| formula | symmetry | system | functional | lowest zone-centre optic mode frequency (negative when imaginary) [cm-1] |
|---|---|---|---|---|
| CdHgSTe | R3m | -1.2% (10-10) biaxial strain | PBEsol | 15.24 |
| ordered In0.2Ga0.8Sb | R3m | under 4.5 GPa pressure | PBEsol | 21.83 |
| BaNi3 | R-3m | - | HSE06 | -170.7 |
| intermetallic LaLu2In3 | P4/mmm | - | PBEsol | 60.84 |